Simulation summary

We ran r²SCAN on cesium rubidium molybdenum oxide (Cs3RbMo2O8) (space group P-3m1, No. 164) and found that its distance to the next valence band is 0.00 eV.

When CaLaON (space group P4/mmm, No. 123) is calculated with r²SCAN, the nearest neighbours (Ca–N) is 2.52 Å and the nearest neighbours (La–O) is 2.52 Å.

We ran r²SCAN on erbium copper phosphide (ErCuP2) (space group Pnma, No. 62) and found that its elastic constant (C11) is 179 GPa, its elastic constant (C12) is 68.6 GPa, its elastic constant (C13) is 65.0 GPa, its elastic constant (C22) is 218 GPa, its elastic constant (C23) is 60.2 GPa and its elastic constant (C33) is 198 GPa.

We ran r2SCAN+rVV10 on potassium thallium indium chloride (KTl2In3Cl6) (space group C2/m, No. 12) and found that its hole mass (at 7° from [10−1]) is 0.54 m_e, its hole mass (at 7° from [101]) is 0.88 m_e and its hole mass (along b) is 2.0 m_e.

When ZnGaN2 (space group R-3m) is calculated with r²SCAN, the energy of formation is -0.03 eV per atom.

We ran r²SCAN on the Nb-Pd-Au compound NbPdAu (space group I4mm, No. 107) and found that its nearest neighbours (Nb–Pd) is 2.79 Å and its nearest neighbours (Au–Au) is 2.85 Å.

When LiMnTeO6 (space group P312, No. 149) is calculated with r²SCAN, the sizes of spin moments (with spin-orbit coupling, Mn) is 2.25 μB and the net spin moment (with spin-orbit coupling) is 2.00 μB per formula unit.

We ran r²SCAN on NaBi3O2(AsO4)2 (space group P1, No. 1) and found that its field gradient Vzz (Na) is -0.63 ×10²¹ V/m², its field gradient's asymmetry (Na) is 0.38, its quadrupole coupling size (Na) is 1.58 MHz and its highest NQR line (Na) is 0.810 MHz.

When La6RhAg2C (space group P21/c) is calculated with r²SCAN, the electrons per atom (filled shells, Ag 4d) is 9.7, the band centre from the Fermi level (filled shells, Ag 4d) is -5.12 eV, the electrons per atom (filled shells, C 2p) is 3.1 and the band centre from the Fermi level (filled shells, C 2p) is -1.85 eV.

We ran r2SCAN+rVV10 on KAcTeSe (space group R3m) and found that its energy above hull is 10 meV/atom, its cohesive energy is 4.41 eV/atom, its density is 5.27 g/cm³ and its formation energy with spin-orbit coupling is -1.913 eV/atom.

We ran r2SCAN+rVV10 on GeBi2Po4 (space group R-3m, No. 166) and found that its layer electron affinity is 4.16 eV, its layer thickness between outermost nuclei is 11.34 Å, its layer strain when freed is -0.8 %, its layer spacing in the crystal is 14.00 Å and its shortest contact between layers is 3.75 Å.

When neutral H at an interstitial site (H(i)) in La-Sc-Cu compound LaScCu4 (space group P6/mmm, No. 191) (simulation box of 24 atoms) is calculated with BEEF-vdW, the density of states within about 0.4 eV of the Fermi level is 0.728 states/eV per atom.

We ran r²SCAN on PtP2O7 (space group P21/c) and found that its energy of formation is -1.77 eV per atom.

We ran r2SCAN+rVV10 on thallium barium thorium selenide (Tl2BaThSe4) (space group P2/m, No. 10) and found that its mean electron mass is 0.96 electron masses.

When the V-Mn-Fe compound VMnFe6 (space group Pm-3, No. 200) is calculated with r²SCAN, the colour CIELAB (L*) is 80, the colour CIELAB (a*) is 3, the colour CIELAB (b*) is 1 and the colour CIELAB (C*) is 3.

We ran r2SCAN with HSE06 band edges on a Ho atom occupying a Ga lattice site (HoGa) in ordered Ga0.75Al0.25P (space group P-43m, No. 215) (optimal growth conditions for forming the defect) and found that its formation energy with Fermi level at valence band top (charge +1) is 2.87 eV, its formation energy with Fermi level at valence band top (charge 0) is 2.37 eV, its formation energy with Fermi level at valence band top (charge -1) is 4.94 eV and its formation energy with Fermi level at valence band top (charge -2) is 7.66 eV.

We ran r²SCAN on BaMg2Cu (space group Cmcm) and found that its energy of formation is -0.07 eV per atom.

We ran r²SCAN on Cs2H2P2O7 (space group C2/c, No. 15) and found that its electron mass (along b) is 0.47 m_e, its electron mass (at 8° from the normal to the ab plane) is 0.48 m_e and its electron mass (at 8° from a) is 0.49 m_e.

We ran r2SCAN+rVV10 on InIrF6 (space group C2/m) and found that its mean electron mass is 0.90 electron masses.

When barium strontium germanide (BaSrGe) (space group Pnma, No. 62) is calculated with r²SCAN, the rms displacement at 298 K (Ba, a) is 0.138 Å, the rms displacement at 298 K (Ba, b) is 0.155 Å, the rms displacement at 298 K (Ba, c) is 0.140 Å, the rms displacement at 298 K (Sr, a) is 0.133 Å, the rms displacement at 298 K (Sr, b) is 0.117 Å and the rms displacement at 298 K (Sr, c) is 0.125 Å.

When the Sc-Mg-Ga compound ScMgGa4 (space group Immm, No. 71) is calculated with r²SCAN, the width of hyperbolic range is 0.00 eV and the mean interband ε2 from 800 to 2500 nm is 44.

When a vanadium atom occupying a Mg lattice site in MgCdGe2As4 (space group I-4, No. 82) is calculated with r2SCAN+rVV10 with HSE06 band edges (remark: further charges may be stable), the unpaired electrons (charge +1) is 2 and the unpaired electrons (charge 0) is 3.

We ran r²SCAN on Bi(TeO3)F (space group Pca2_1, No. 29) and found that its energy of formation is -1.52 eV per atom.

We ran r2SCAN+rVV10 on ilmenite-type ZnTiO3 (space group R-3) and found that its volume is 10.2 Å³ per atom.

When a (311)-oriented surface of CaIn2O4 (calcium indium oxide) (space group Fd-3m, No. 227) (top layer half a layer of In, then 3 O, from the bulk band edges) is calculated with HSE06, the surface ionization energy is 6.44 eV.

When Ho2O2S (holmium oxysulfide) (space group P-3m1, No. 164) is calculated with r²SCAN, the rms displacement along one axis at 298 K (Ho) is 0.062 Å, the rms displacement along one axis at 298 K (O) is 0.072 Å and the rms displacement along one axis at 298 K (S) is 0.072 Å.

When the Cu-In-Sn compound CuInSn (space group F-43m, No. 216) is calculated with PBEsol + spin-orbit coupling, the superconducting gap is 0.025 meV, the London penetration depth is 31 nm, the coherence length is 7000 nm, the Sommerfeld coefficient with phonon enhancement is 3.5 mJ/(K² mol of formula units), the states of both spins at Fermi level is 0.35 per eV per atom and the plasma energy is 7.6 eV.

When Cu3(OH)2F4 (space group P2_1/c, No. 14) is calculated with r2SCAN+U, the Curie Weiss temperature is -16 K.

When scheelite-type barium tungsten oxide (space group I4_1/a, No. 88) is calculated with PET-OMAD-S (machine-learned potential), the volume is 16.5 Å³ per atom.

We ran r2SCAN+DMFT at 600 K with a fixed double counting, paramagnetic on barium cobalt phosphide (BaCo5P3) (space group Cmcm, No. 63) and found that its paramagnet's gap by DMFT is 0.0 eV, its mass enhancement by DMFT is 1.49, its electronic heat capacity coefficient γ by DMFT, per formula unit is 35.4 mJ/(mol K²), its largest instantaneous local moment along one axis by DMFT is 1.39 μB and its paramagnet's largest lasting local moment along one axis by DMFT is 0.25 μB.

We ran r²SCAN on the La-Sc-Ni-Sn compound LaScNi2Sn2 (space group P-3m1, No. 164) and found that its states at the Fermi level per eV per atom of its element (La 5d) is 0.58, its states at the Fermi level per eV per atom of its element (La 4f) is 0.064, its states at the Fermi level per eV per atom of its element (Sc 3d) is 0.30, its states at the Fermi level per eV per atom of its element (Ni 3d) is 0.41, its states at the Fermi level per eV per atom of its element (Sn 5s) is 0.010 and its states at the Fermi level per eV per atom of its element (Sn 5p) is 0.28.

We ran r2SCAN with HSE06 band edges on a Si atom occupying a Ga lattice site (SiGa) in ordered Ga0.25Al0.75P (space group P-43m, No. 215) (optimal growth conditions for forming the defect) and found that its formation energy with Fermi level at valence band top (charge +1) is -1.20 eV, its formation energy with Fermi level at valence band top (charge 0) is 0.96 eV and its formation energy with Fermi level at valence band top (charge -1) is 3.83 eV.